DFT results

According to DFT-PBE, orthorhombic YF3 in Pnma has a cell volume V of 207.5 Å³, a number of formula units Z of 4 and a volume per atom of 12.97 Å³.
At the DFT-PBEsol level, TiMo2NbO8 in Immm shows a cell volume V (24 atoms) of 263.6 Å³.
According to r2SCANh, Na2O6TeTi in R-3 has a cell volume V (hexagonal axes, 30 atoms) of 325.8 Å³.
At the DFT-PBEsol level, IIn4O4P in C2/m shows a cell volume V of 377.4 Å³ and a number of formula units Z of 2.
At the DFT-r2SCAN level, KPuO3Cl in P21/m shows a cell volume V of 240.7 Å³ and a number of atoms in the cell of 12.
At the r2SCAN+rVV10 level, CoGeMoSe6 in P21/c shows a cell volume V (Z = 8) of 1688 Å³ and a volume per atom of 23.44 Å³.
At the r2SCAN+rVV10 level, Cs2ThBi2 in Ibam shows a cell volume V (20 atoms) of 1087 Å³ and a volume per atom of 54.33 Å³.
According to DFT-r2SCAN, Ta2Co in I4/mcm has a cell volume V (Z = 4) of 183.9 Å³ and a volume per atom of 15.32 Å³.
According to r2SCAN+rVV10, GeS4Tl4 in Cc has a cell volume V of 982.8 Å³, a number of formula units Z of 4 and a volume per atom of 27.30 Å³.
At the DFT-r2SCAN level, C6Ta5V in C2/m shows a cell volume V of 260.6 Å³ and a number of atoms in the cell of 24.
At the DFT-r2SCAN level, yttrium niobate in Cmmm shows a cell volume V (12 atoms) of 159.0 Å³.
At the MS1 level, Mo3Nb2 in R-3m shows a cell volume V (hexagonal axes, Z = 3) of 245.9 Å³ and a volume per atom of 16.39 Å³.
At the DFT-r2SCAN level, boron nitride in P42/mmc shows a cell volume V of 86.48 Å³ and a number of atoms in the cell of 8.
At the PET-OMat-S (machine-learned potential) level, Ni2ReTi3 in P4/mmm shows a cell volume V of 85.18 Å³ and a number of formula units Z of 1.
According to DFT-PBEsol, Mn2Ni9Pt in P4/mmm has a cell volume V of 133.0 Å³ and a number of formula units Z of 1.
According to DFT-r2SCAN, AgMgNi2Sc4 in R-3m has a cell volume V (hexagonal axes) of 438.6 Å³ and a number of formula units Z of 3.
According to DFT-PBEsol, InO4Os in P21/c (remark: doubtful) has a cell volume V (12 atoms) of 141.6 Å³.
According to DFT-r2SCAN, BaSn3 in R-3m has a cell volume V (hexagonal axes) of 1145 Å³, a number of atoms in the cell of 36 and a volume per atom of 31.81 Å³.
According to DFT-HSE06, Na4Se3S in P3m1 has a cell volume V of 198.5 Å³ and a number of formula units Z of 1.
According to DFT-HSE06, Cl6Fr2InTl in Fm-3m has a cell volume V of 1412 Å³ and a number of atoms in the cell of 40.
According to PBE0, Br4Cl6Cs4Mg3 in Cmce has a cell volume V of 2275 Å³ and a number of atoms in the cell of 68.
According to DFT (LDA), Ge2Sb2Se5 in Cm has a cell volume V (18 atoms) of 442.5 Å³ and a volume per atom of 24.58 Å³.
At the DFT-PBEsol level, NbW in Cmmm shows a cell volume V (4 atoms) of 65.69 Å³.
According to PET-OMAD-S (machine-learned potential), AuPb2Pt in Pmma has a cell volume V of 183.8 Å³ and a number of atoms in the cell of 8.
According to DFT-r2SCAN, InRh2Sc in P4/mmm has a cell volume V (Z = 1) of 65.20 Å³.
According to DFT-r2SCAN, potassium scandium tungstate in C2/m has a cell volume V (Z = 4) of 590.9 Å³.
According to DFT-r2SCAN, Ga5O12Sc3 in Pc has a cell volume V (40 atoms) of 443.2 Å³.
At the DFT-r2SCAN level, Hf2Ti2N5 in Cmcm shows a cell volume V of 388.8 Å³, a number of atoms in the cell of 36 and a volume per atom of 10.80 Å³.
At the SevenNet-l3i5 (machine-learned potential) level, GeHfO8Zr2 in Pmm2 shows a cell volume V (12 atoms) of 136.1 Å³ and a volume per atom of 11.34 Å³.
According to DFT-r2SCAN, tetragonal lithium manganese oxide has a cell volume V (Z = 4) of 275.8 Å³.
At the MACE-MPA-0 (machine-learned potential) level, NiRhSb2Sr in P4/nmm shows a cell volume V of 217.1 Å³, a number of formula units Z of 2 and a volume per atom of 21.71 Å³.
According to DFT-PBEsol, Mn2B2Ge in Cmmm has a cell volume V (Z = 2) of 91.36 Å³.